Ga$_{4}$Al$_{3}$N$_{7}$ (R3m, no. 160) by PET-OMAD-S (machine-learned potential) → unit cell volume (hexagonal axes, Z = 3) 375.1 Å³
ZnY$_{2}$O$_{4}$ (Fd$\bar{3}$m, no. 227) by optPBE-vdW → unit cell volume (Z = 8) 819.3 Å³, volume per atom 14.63 Å³